First-principles data

| Formula | Space group | Theory | Cohesive energy [eV atom⁻¹] |
|---|---|---|---|
| Cd4P2I3 | Pbca, No. 61 | r²SCAN+rVV10 | 2.31 |